Calculated properties

ZnRu9Fe2 in P4/mmm, #123 by r2SCAN (remark: doubtful; another spin order may be lower) → net moment per formula unit 1.51 μB
silver bismuth ditelluride (AgBiTe2) in Fd-3m, #227 by r2SCAN → net moment per formula unit 0.00 μB
Sr3BrCl2F3 in C2/m by PBE → net moment per formula unit 0.00 μB
Au3Cr in Pm-3m, #221 by AM05 → net moment per formula unit 4.49 μB
Sc3CNF2 in R3m by r2SCAN+rVV10 → net moment per formula unit 0.00 μB
CdZnCe in P-62m, #189 by HSE06 (remark: doubtful; another spin order may be lower) → net moment per formula unit 1.15 μB
Fe4La2SrBa5O15 in Cc, #9 by r2SCAN+U (remark: the magnetic order is undecided) → net moment per formula unit 10.00 μB
VSSe in P-6m2 by LDA (remark: another spin order may be lower) → net moment per formula unit 0.52 μB
MoCr2MnB4 in Pmm2 by r2SCAN → net moment per formula unit 0.00 μB
Ag8Hg4CoGe3O16 in C2 by r2SCAN → net moment per formula unit 0.00 μB
LiZrRuSb in F-43m by PBE → net moment per formula unit 0.00 μB
cubic Mn-I boracite (Mn3B7O13I) by r2SCAN+U → net moment per formula unit 0.00 μB
RuLa4Ge in C2/c, #15 by r2SCAN → net moment per formula unit 0.49 μB
ZnLa3 in Pm-3m, #221 by r2SCANh → net moment per formula unit 0.00 μB
BeAg2Te2 in P-4m2, #115 by r2SCAN → net moment per formula unit 0.00 μB
LuTeCl in Pmmn, #59 by vdW-DF3-opt2 → net moment per formula unit 0.00 μB
silver chromium disulfide (AgCrS2) in R3m, #160 by vdW-DF-cx (remark: other calculations of this phase find no net moment) → net moment per formula unit 3.0 μB
Ni3Fe2(SeO3)6·2H2O in P-1, #2 by r2SCAN+U+rVV10 → net moment per formula unit 0.00 μB
RuCo3Y2 in R-3m, #166 by r2SCAN → net moment per formula unit 4.42 μB
CsOsCl6 in R-3m by r2SCAN+rVV10 → net moment per formula unit 0.00 μB
PdMgBr6 in Fdd2, #43 by r2SCAN+rVV10 → net moment per formula unit 0.00 μB
Cd4AsI5 in P3m1, #156 by r2SCAN+rVV10 → net moment per formula unit 0.00 μB
AgPdMg in P4mm, #99 by r2SCAN → net moment per formula unit 0.00 μB
AuNaCs2S2 in C2/m, #12 by r2SCAN → net moment per formula unit 0.00 μB
ZnIr2Mg in Fm-3m, #225 by r2SCAN → net moment per formula unit 0.00 μB
Ba2Li2AsP in Pmmn, #59 by HSE06 → net moment per formula unit 0.00 μB
VCsP2S7 in C2, #5 by r2SCAN → net moment per formula unit 0.00 μB
MoAgRb2Br6 in R-3m, #166 by r2SCAN+U+rVV10 → net moment per formula unit 0.00 μB
PtScLi in F-43m, #216 by PBE → net moment per formula unit 0.00 μB
FeMn5V6 in Immm, #71 by r2SCAN → net moment per formula unit 1.91 μB
RuCe2N4 in I4/mmm, #139 by r2SCAN (remark: the magnetic order is undecided) → net moment per formula unit 0.20 μB
Be4SeS3 in P6_3mc, #186 by HSE06 → net moment per formula unit 0.00 μB